| Compound | Space group | Method | Result |
|---|---|---|---|
| TiMoC | R3m | r²SCAN | cell volume V (hexagonal axes) 114.2 Å³; number of atoms in the cell 9 |
| rocksalt MgS | Fm-3m | HSE | unit cell volume 140.6 Å³; number of formula units Z 4 |
| zincospiroffite (Zn2Te3O8) | - | HSE | volume of the unit cell 788.3 Å³; number of formula units Z 4; volume per atom 15.16 Å³ |
| Hf2Co | Fd-3m | r²SCAN | conventional cell volume (96 atoms) 1712 Å³; volume per atom 17.83 Å³ |
| NaLiSc2Te4 | P4/mmm | rev-vdW-DF2 | cell volume 210.5 Å³; number of atoms in the cell 8 |
| LuThSe4 | P4mm | optB86b-vdW | conventional cell volume 141.7 Å³; number of formula units Z 1 |
| SrCaHf2O6 | P4/mmm | MACE-MPA-0 (machine-learned potential) | volume of the unit cell 140.0 Å³; number of atoms in the cell 10 |
| GeTe3I2 | R-3m | rev-vdW-DF2 | unit cell volume (hexagonal axes) 636.7 Å³; number of formula units Z 3 |
| TaC2 | P6/mmm | vdW-DF-C09 | conventional cell volume (Z = 1) 27.26 Å³ |
| VPt2Al | Fm-3m | r²SCAN | volume of the conventional unit cell 237.2 Å³; number of formula units Z 4 |
| Ca2Ag3AuIn2 | P-4m2 | MACE-MPA-0 (machine-learned potential) | unit cell volume (8 atoms) 176.3 Å³; volume per atom 22.04 Å³ |
| LiTl2YCl6 | Fm-3m | r²SCAN | conventional cell volume (Z = 4) 1080 Å³ |
| BaPbO2 | Cc | r²SCAN | volume of the unit cell (Z = 4) 324.5 Å³; volume per atom 20.28 Å³ |
| La3Pt4Ga7 | C2/m | r²SCAN | cell volume V 551.6 Å³; number of formula units Z 2 |
| rocksalt LiBr | - | SevenNet-l3i5 (machine-learned potential) | volume of the unit cell (Z = 4) 167.8 Å³; volume per atom 20.98 Å³ |
| ordered Mg0.2Hg0.8Te | R3m | r²SCAN+D4 | volume of the unit cell (hexagonal axes) 1041 Å³; number of atoms in the cell 30 |